First-principles data

When Bi₃Sb₂Se (space group No. 71) is calculated with SG4, the volume is 30 Å³/atom.